Calculated properties

Ni3GaTe2 (P6_3/mmc)
functional: r2SCAN meta-GGA
mass density: 7.41 g/cm^3
signed distance to the hull of all other phases (positive above): -8 meV atom⁻¹
atomization energy per atom: 3.86 eV/atom
electronic density of states at the Fermi level N(E_F): 0.61 per eV per atom

AlBNP (P3m1), -0.5% uniaxial strain along [1-100]
functional: DFT (PBEsol)
remark: without LO-TO splitting
highest Γ-point phonon frequency: 855 cm⁻¹

LiAuI3Cl (Pc), no spin
functional: r2SCAN+rVV10
mass density: 5.58 g/cm^3
atomization energy per atom: 2.50 eV/atom

Mg3Sb2 (P-3m1), -3% biaxial strain in the (0001) plane
functional: DFT (PBEsol)
frequency of the lowest Γ-point optical mode (negative values denote imaginary frequencies): 81.04 cm⁻¹

CdMnTe2 (Cm), +1.5% uniaxial strain along [100]
functional: PBE+U
maximum local spin moment: 4.520 μB

SrPt3P (P4mm)
functional: r2SCAN meta-GGA
logarithmic moment ω_log of the Eliashberg spectral function at the r2SCAN level: 8.2 meV
clean-limit London penetration depth (r2SCAN): 61 nm
r2SCAN superconducting coherence length in the clean limit: 37 nm
r2SCAN superconducting gap anisotropy on the Fermi surface: 90 %
r2SCAN product λ⟨ω²⟩ of EPC constant and mean square phonon frequency: 237 meV²

Li4Ni3F12 (P-1)
functional: r2SCAN+U
largest atomic magnetic moment: 1.71 μB
magnetization: 0.00 T
energy advantage of parallel spin alignment over the best alternative arrangement: -6 meV per magnetic atom

TiNbC (P3m1)
functional: revPBE
heat of formation: -0.59 eV/atom

EuSiF6 (R-3m)
functional: r2SCAN+rVV10
remark: the magnetic order is undecided
total magnetic moment per atom: 0.88 μ_B/atom

ZnNiMnO4 (Imma), start: r²SCAN
functional: G0W0 from r2SCAN
QP gap E_g from r2SCAN-based G0W0: 1.33 eV
spin-conserving E_g^dir (G0W0/r²SCAN): 1.65 eV
CBM spin splitting (G0W0, r²SCAN starting point): 0.28 eV
VBM spin splitting from G0W0 with an r2SCAN starting point: 0.22 eV

Tl2Mn(H2P2O7)2·2H2O (P-1)
functional: r2SCAN+U
remark: the magnetic order is undecided
largest atomic magnetic moment: 4.28 μB
magnetization: 0.15 T
energy advantage of parallel spin alignment over the best alternative arrangement: 0.0 meV per magnetic atom

MnCo6ZnH2 (Fm-3m)
functional: DFT (PBE)
total magnetic moment per atom: 0.28 μ_B/atom

Cs3AuSn2O3 (P-3m1)
functional: HSE06 hybrid DFT
calculated E_gap: 1.75 eV

Nb2I7Br (Cc)
functional: r2SCAN+D4
mass density: 5.25 g/cm^3

Lu2ScAlO6 (R3)
functional: MACE-MPA-0 (machine-learned potential)
mean atomic volume: 11.9 Å3/atom

AlBN2 (P3m1), -2.4% biaxial strain in the (10-10) plane
functional: DFT (PBE)
calculated minimum direct energy gap: 4.848 eV